KCuS (space group No. 62) by r²SCAN+rVV10 -> unit cell volume (Z = 4) 343.3 Å³
Nb2VSi2 (space group P4/mbm) by DFT (PBEsol) -> unit-cell volume (10 atoms) 147.5 Å³